Calculated properties

Calculations on Ga2Al2P3As [Cmm2] with r²SCAN yield a volume of the unit cell of 335.2 Å³, a number of atoms in the cell of 16 and a volume per atom of 20.95 Å³.

With HSE12s, we obtain for Ba2AgHg3Ga6 [P-6m2] a cell volume V (12 atoms) of 285.8 Å³ and a volume per atom of 23.82 Å³.